DFT results

trigonal Sr$_{2}$ClF$_{3}$ in P$\bar{3}$m1 | r2SCAN | unit cell volume: 104.8 Å³ | number of formula units Z: 1
orthorhombic ThCu$_{5}$Sb$_{3}$ in Cmcm | r²SCAN+rVV10 | unit cell volume (36 atoms): 675.4 Å³ | volume per atom: 18.76 Å³
monoclinic YInB$_{2}$N$_{4}$ in Cm | MACE-MPA-0 (machine-learned potential) | unit cell volume (Z = 2): 201.9 Å³ | volume per atom: 12.62 Å³
defect chalcopyrite mercury gallium selenide | PET-OMat-S (machine-learned potential) | unit cell volume: 381.1 Å³ | number of atoms in the cell: 14
trigonal ScCuS$_{2}$ in P3m1 | r2SCAN | unit cell volume: 72.61 Å³ | number of formula units Z: 1 | volume per atom: 18.15 Å³
Fe2P-type barium chloride | PBE | unit cell volume: 271.5 Å³ | number of formula units Z: 3
cubic Sn$_{3}$In in Pm$\bar{3}$m | PBEsol | unit cell volume (4 atoms): 105.2 Å³
beta-Sn3N4 in P63/m | PET-MAD-S 1.6 (machine-learned potential) | unit cell volume: 234.6 Å³ | number of formula units Z: 2
monoclinic Mg$_{2}$TaO$_{3}$ in C2/m | PET-OMat-S (machine-learned potential) | unit cell volume: 123.7 Å³ | number of formula units Z: 2
orthorhombic W$_{3}$Re in Immm | MACE-MPA-0 (machine-learned potential) | unit cell volume: 125.6 Å³ | number of formula units Z: 2
Cd4(SH)S3Br in P21/m | r²SCAN+rVV10 | unit cell volume: 492.0 Å³ | number of atoms in the cell: 20 | volume per atom: 24.60 Å³
tetragonal Y$_{2}$Os in I4/mmm | r2SCAN | unit cell volume (6 atoms): 153.2 Å³ | volume per atom: 25.53 Å³
rhombohedral bismuth oxysulfide in R$\bar{3}$m | PBE+D3(BJ) | unit cell volume (hexagonal axes, 15 atoms): 290.8 Å³
triclinic CuS$_{2}$C$_{2}$O$_{6}$F$_{6}$ in P$\bar{1}$ | rev-vdW-DF2 | unit cell volume: 214.1 Å³ | number of formula units Z: 1 | volume per atom: 12.59 Å³
Sr16AuZr7O30(O2) in P1 | r²SCAN0 | unit cell volume: 857.9 Å³ | number of atoms in the cell: 56
In6AlGa3P2As8 in C2 | PBEsol | unit cell volume: 1014 Å³ | number of formula units Z: 2 | volume per atom: 25.35 Å³
hexagonal sodium phosphide | PBE | unit cell volume: 188.5 Å³ | number of formula units Z: 2 | volume per atom: 23.56 Å³
orthorhombic antimony oxysulfide in Cmc2$_{1}$ | HSE06 | unit cell volume: 444.2 Å³ | number of formula units Z: 4 | volume per atom: 22.21 Å³
PtAg in Fddd | PBEsol | unit cell volume: 251.4 Å³ | number of atoms in the cell: 16
rhombohedral Ba$_{2}$SrWO$_{6}$ in R$\bar{3}$ | HSE06 | unit cell volume (hexagonal axes): 473.1 Å³ | number of formula units Z: 3 | volume per atom: 15.77 Å³
Ca2PdZn2 in Immm | HSE06 | unit cell volume: 226.9 Å³ | number of formula units Z: 2
orthorhombic Co$_{2}$GeAs in Pmn2$_{1}$ | r2SCAN | unit cell volume (8 atoms): 103.4 Å³
orthorhombic AgGa$_{2}$O$_{3}$(OH) in Pmn2$_{1}$ | r2SCAN | unit cell volume (Z = 2): 165.6 Å³
ZrPtSi in F-43m | PBEsol | unit cell volume (12 atoms): 223.8 Å³
HgBa2Ca2Fe3O8 in P4/mmm | PBEsol | unit cell volume: 228.3 Å³ | number of atoms in the cell: 16 | volume per atom: 14.27 Å³
monoclinic Bi$_{4}$Se$_{4}$I$_{3}$Br in Cm | PET-OMat-S+D3(BJ) (machine-learned potential) | unit cell volume: 813.2 Å³ | number of atoms in the cell: 24
monoclinic Y$_{2}$MnSi$_{2}$ in C2/m | r2SCAN | unit cell volume (Z = 4): 404.2 Å³
rhombohedral TiW in R$\bar{3}$m | PET-OMat-S (machine-learned potential) | unit cell volume (hexagonal axes, 6 atoms): 99.67 Å³
Ga4BiSb3 in I-42m | r2SCAN | unit cell volume (16 atoms): 473.9 Å³ | volume per atom: 29.62 Å³
trigonal WMo$_{3}$Te$_{2}$Se$_{6}$ in P3m1 | r²SCAN+rVV10 | unit cell volume: 261.7 Å³ | number of formula units Z: 1
orthorhombic DySBr in Pmmn | rVV10 | unit cell volume (6 atoms): 175.5 Å³
tetragonal CaAg$_{12}$ in I4/mmm | r2SCAN | unit cell volume (26 atoms): 494.5 Å³